Computed values

When Rb2CuAsCl6 (Fm-3m) is calculated with r2SCAN + spin-orbit coupling, the spin splitting of the valence band is 0.00 meV, the k-linear spin-splitting coefficient of the valence band is 0.00 eV Å, the CB spin splitting is 0.00 meV and the spin-splitting parameter α of the conduction band is 0.00 eV Å.
We ran r2SCAN + spin-orbit coupling on γ-S (P2/c) and found that its spin splitting of the valence band is 0.00 meV, its k-linear spin-splitting coefficient of the valence band is 0.00 eV Å, its CB spin splitting is 0.00 meV and its spin-splitting parameter α of the conduction band is 0.00 eV Å.